Computed values

BaAuSb₃ (barium gold antimonide) (P2₁/m); r²SCAN+rVV10; elastic stiffness constant C11: 85.7 GPa; elastic stiffness constant C12: 47.9 GPa; elastic stiffness constant C13: 36.9 GPa; elastic stiffness constant C22: 65.2 GPa; elastic stiffness constant C23: 40.4 GPa; elastic stiffness constant C33: 71.8 GPa
Y6RhSe3S2 (C2/m); r²SCAN; elastic stiffness constant C44: 73.7 GPa; elastic stiffness constant C55: 38.9 GPa; elastic stiffness constant C66: 37.3 GPa; elastic stiffness constant C15: 12.7 GPa; elastic stiffness constant C25: -8.8 GPa; elastic stiffness constant C35: -6.6 GPa
Mn₆O₁₁F (C2); r²SCAN+U; elastic stiffness constant C44: 77.0 GPa; elastic stiffness constant C55: 161 GPa; elastic stiffness constant C66: 77.9 GPa; elastic stiffness constant C15: -17.6 GPa; elastic stiffness constant C25: 56.2 GPa; elastic stiffness constant C35: -14.6 GPa
LaRhPF (P4/nmm); r²SCAN; elastic stiffness constant C11: 221 GPa; elastic stiffness constant C12: 107 GPa; elastic stiffness constant C13: 88.2 GPa; elastic stiffness constant C33: 189 GPa; elastic stiffness constant C44: 76.2 GPa; elastic stiffness constant C66: 103 GPa
Sc-Co-Cu-In compound ScCoCuIn (F4̄3m); r²SCAN; elastic stiffness constant C11: 156 GPa; elastic stiffness constant C12: 83.8 GPa; elastic stiffness constant C44: 84.7 GPa
GaTeBr (Cmc2₁); r²SCAN+rVV10; elastic stiffness constant C11: 67.7 GPa; elastic stiffness constant C12: 5.1 GPa; elastic stiffness constant C13: 18.7 GPa; elastic stiffness constant C22: 23.7 GPa; elastic stiffness constant C23: 10.3 GPa; elastic stiffness constant C33: 47.0 GPa
Hf₄GaC₂P (P6̄m2); r²SCAN; elastic stiffness constant C11: 315 GPa; elastic stiffness constant C12: 82.0 GPa; elastic stiffness constant C13: 99.6 GPa; elastic stiffness constant C33: 298 GPa; elastic stiffness constant C44: 127 GPa
BaSr₅O₆ (barium strontium oxide) (C2/m); r²SCAN; elastic stiffness constant C46: 4.9 GPa
Mg2ScCr3Se8 (R-3m); r²SCAN; elastic stiffness constant C11: 111 GPa; elastic stiffness constant C12: 48.2 GPa; elastic stiffness constant C13: 45.1 GPa; elastic stiffness constant C33: 114 GPa; elastic stiffness constant C44: 22.1 GPa; elastic stiffness constant C14: 8.9 GPa
beta-antimony tetroxide (C2/c); r²SCAN; elastic stiffness constant C11: 272 GPa; elastic stiffness constant C12: 54.6 GPa; elastic stiffness constant C13: 53.8 GPa; elastic stiffness constant C22: 195 GPa; elastic stiffness constant C23: 67.3 GPa; elastic stiffness constant C33: 180 GPa
MnNbF6 (P-1); r²SCAN+U; elastic stiffness constant C44: 27.1 GPa; elastic stiffness constant C55: 27.8 GPa; elastic stiffness constant C66: 19.6 GPa; elastic stiffness constant C14: -11.6 GPa; elastic stiffness constant C15: -0.3 GPa; elastic stiffness constant C16: -1.3 GPa
Ba₅V₅O₁₄ (barium vanadium oxide) (C2); r²SCAN+U; elastic stiffness constant C44: 36.5 GPa; elastic stiffness constant C55: 41.2 GPa; elastic stiffness constant C66: 50.7 GPa; elastic stiffness constant C15: 1.0 GPa; elastic stiffness constant C25: 5.0 GPa; elastic stiffness constant C35: 2.3 GPa